Calculated properties

r2SCAN + spin-orbit coupling predicts that holes in CoSb2-type RhP2 (remark: The undoped crystal's own electrons and holes change the coefficient by 10 μV/K or more up to 10¹⁹ per cm³ at 600 K and up to 10¹⁹ at 900 K, and the second set's often at heavier doping and lower temperature too. Those values hang on the gap, and on giving electrons and holes the same relaxation time. r2SCAN usually makes a gap too narrow. HSE06 gives these bands a gap of 0.81 eV) has a thermoelectric power (TEP) at 300 K with doping of 1e+18 per cubic centimetre of 549 μV K⁻¹, a thermoelectric power (TEP) at 300 K with doping of 1e+19 per cubic centimetre of 353 μV K⁻¹, a thermoelectric power (TEP) at 300 K with doping of 1e+20 per cubic centimetre of 170 μV K⁻¹ and a thermoelectric power (TEP) at 300 K with doping of 1e+21 per cubic centimetre of 46 μV K⁻¹.
r2SCAN + spin-orbit coupling predicts that holes in Bi2 O6 Pd1 Zn1 in R3, rhombohedral (remark: The undoped crystal's own electrons and holes change the coefficient by 10 μV/K or more up to 10¹⁸ per cm³ at 600 K and up to 10¹⁹ at 900 K, and the second set's often at heavier doping and lower temperature too. Those values, of which some even have their sign reversed, hang on the gap, and on giving electrons and holes the same relaxation time. r2SCAN usually makes a gap too narrow. HSE06 gives these bands a gap of 1.74 eV) has a thermoelectric power (TEP) at 300 K with doping of 1e+18 per cubic centimetre of 720 μV K⁻¹, a thermoelectric power (TEP) at 300 K with doping of 1e+19 per cubic centimetre of 523 μV K⁻¹, a thermoelectric power (TEP) at 300 K with doping of 1e+20 per cubic centimetre of 330 μV K⁻¹ and a thermoelectric power (TEP) at 300 K with doping of 1e+21 per cubic centimetre of 160 μV K⁻¹.
HSE06 + spin-orbit coupling predicts that holes in paralaurionite (Pb(OH)Cl) has a thermoelectric power (TEP) at 300 K with doping of 1e+18 per cubic centimetre of 586 μV K⁻¹, a thermoelectric power (TEP) at 300 K with doping of 1e+19 per cubic centimetre of 388 μV K⁻¹, a thermoelectric power (TEP) at 300 K with doping of 1e+20 per cubic centimetre of 194 μV K⁻¹ and a thermoelectric power (TEP) at 300 K with doping of 1e+21 per cubic centimetre of 50 μV K⁻¹.
r2SCAN + spin-orbit coupling predicts that holes in CuI in P-3m1 has a thermoelectric power (TEP) at 300 K with doping of 1e+18 per cubic centimetre of 474 μV K⁻¹, a thermoelectric power (TEP) at 300 K with doping of 1e+19 per cubic centimetre of 281 μV K⁻¹, a thermoelectric power (TEP) at 300 K with doping of 1e+20 per cubic centimetre of 120 μV K⁻¹ and a thermoelectric power (TEP) at 300 K with doping of 1e+21 per cubic centimetre of 53 μV K⁻¹.
r2SCAN + spin-orbit coupling predicts that conduction-band electrons in Ga1 Rh1 Ru1 Ti1 in F-43m, cubic (remark: The undoped crystal's own electrons and holes change the coefficient by 10 μV/K or more up to 10²¹ per cm³ at 300 K, up to 10²¹ at 600 K and up to 10²¹ at 900 K, and the second set's often at heavier doping and lower temperature too. Those values hang on the overlap, and on giving electrons and holes the same relaxation time. HSE06 gives these bands a gap of 0.09 eV) has a thermoelectric power (TEP) at 300 K with doping of 1e+18 per cubic centimetre of -39 μV K⁻¹, a thermoelectric power (TEP) at 300 K with doping of 1e+19 per cubic centimetre of -41 μV K⁻¹, a thermoelectric power (TEP) at 300 K with doping of 1e+20 per cubic centimetre of -57 μV K⁻¹ and a thermoelectric power (TEP) at 300 K with doping of 1e+21 per cubic centimetre of -47 μV K⁻¹.
HSE06 + spin-orbit coupling predicts that holes in ordered GeTe0.8S0.2 in Imm2, orthorhombic has a thermoelectric power (TEP) at 300 K with doping of 1e+18 per cubic centimetre of 337 μV K⁻¹, a thermoelectric power (TEP) at 300 K with doping of 1e+19 per cubic centimetre of 176 μV K⁻¹, a thermoelectric power (TEP) at 300 K with doping of 1e+20 per cubic centimetre of 76 μV K⁻¹ and a thermoelectric power (TEP) at 300 K with doping of 1e+21 per cubic centimetre of 34 μV K⁻¹.
HSE06 + spin-orbit coupling predicts that conduction-band electrons in Li2SeO4·H2O in P21, monoclinic has a thermoelectric power (TEP) at 300 K with doping of 1e+18 per cubic centimetre of -440 μV K⁻¹, a thermoelectric power (TEP) at 300 K with doping of 1e+19 per cubic centimetre of -247 μV K⁻¹, a thermoelectric power (TEP) at 300 K with doping of 1e+20 per cubic centimetre of -88 μV K⁻¹ and a thermoelectric power (TEP) at 300 K with doping of 1e+21 per cubic centimetre of -19 μV K⁻¹.
HSE06 + spin-orbit coupling predicts that holes in Ca1 Nb2 O4 in Pbcm, orthorhombic has a thermoelectric power (TEP) at 300 K with doping of 1e+18 per cubic centimetre of 441 μV K⁻¹, a thermoelectric power (TEP) at 300 K with doping of 1e+19 per cubic centimetre of 248 μV K⁻¹, a thermoelectric power (TEP) at 300 K with doping of 1e+20 per cubic centimetre of 91 μV K⁻¹ and a thermoelectric power (TEP) at 300 K with doping of 1e+21 per cubic centimetre of 23 μV K⁻¹.